DFT (PBE) run on Lu2GaAlO6 (R3) finished: conventional cell volume (hexagonal axes) = 334.7 Å³, number of atoms in the cell = 30, volume per atom = 11.16 Å³
optB88-vdW run on MgZn2SSe2 (I-4m2) finished: conventional cell volume (Z = 2) = 277.5 Å³, volume per atom = 23.12 Å³
DFT (PBE) run on NdZn3P3 (P63/mmc) finished: conventional cell volume = 285.0 Å³, number of atoms in the cell = 14, volume per atom = 20.36 Å³
AM05 run on KBaSb (P-62m) finished: conventional cell volume (Z = 3) = 360.8 Å³, volume per atom = 40.08 Å³
DFT (PBE) run on ZrGeTe (P4/nmm) finished: conventional cell volume (Z = 2) = 132.4 Å³
HISS run on V2GaC (P63/mmc) finished: conventional cell volume (8 atoms) = 91.04 Å³
r²SCAN+U run on MnFeO3 (Pna21) finished: conventional cell volume (Z = 4) = 199.2 Å³
r2SCAN meta-GGA run on YPtSi2 (Cmcm) finished: conventional cell volume (Z = 4) = 289.1 Å³
r²SCAN+rVV10 run on RbRhNpS3 (P21/m) finished: conventional cell volume = 313.3 Å³, number of formula units Z = 2
DFT (PBEsol) run on Ba2HgS3 (Pnma) finished: conventional cell volume = 655.6 Å³, number of formula units Z = 4
r²SCAN+rVV10 run on Nb2PdSe6 (C2/m) finished: conventional cell volume = 399.8 Å³, number of formula units Z = 2
r²SCAN+rVV10 run on ScInSe3 (I41/amd) finished: conventional cell volume (80 atoms) = 2112 Å³
HSEsol run on MoSi (Pm-3m) finished: conventional cell volume = 27.06 Å³, number of formula units Z = 1
PET-OMAD-S (machine-learned potential) run on SrZn2PAs (P4mm) finished: conventional cell volume = 117.0 Å³, number of formula units Z = 1
r²SCAN+U run on RbFeTi3O8 (Cm) finished: conventional cell volume (26 atoms) = 310.7 Å³
SCAN run on SrMgZnSi2 (I-4m2) finished: conventional cell volume = 204.3 Å³, number of formula units Z = 2
DFT-LDA run on Ta6CN2 (P312) finished: conventional cell volume = 117.6 Å³, number of formula units Z = 1
EAM (force field) run on MgNi5 (Cmmm) finished: conventional cell volume = 158.6 Å³, number of atoms in the cell = 12
MACE-MPA-0 (machine-learned potential) run on BaSrP2O6 (Cm) finished: conventional cell volume = 341.1 Å³, number of formula units Z = 2
PET-OMat-S (machine-learned potential) run on MoCr4Ga (F-43m) finished: conventional cell volume (Z = 4) = 309.1 Å³
r²SCAN+D3(BJ) run on BeCdO2 (Pmn21) finished: conventional cell volume = 80.62 Å³, number of atoms in the cell = 8
HSE06 hybrid DFT run on Ba4CaTe5 (I4/mmm) finished: conventional cell volume (20 atoms) = 833.6 Å³
r2SCAN meta-GGA run on Ti5CrSi2 (P-4m2) finished: conventional cell volume (8 atoms) = 117.4 Å³
DFT (PBEsol) run on MgCdZn2Se4 (I-42m) finished: conventional cell volume = 394.1 Å³, number of formula units Z = 2, volume per atom = 24.63 Å³